[hybrid DFT (HSE06)] CdGaAlSTe2Se (P1) (remark: doubtful: it includes the strain energy of another functional's geometry): mixing enthalpy with respect to P1 CdGaAlSSe3 and P1 CdGaAlSTe3 = 5.344 meV atom⁻¹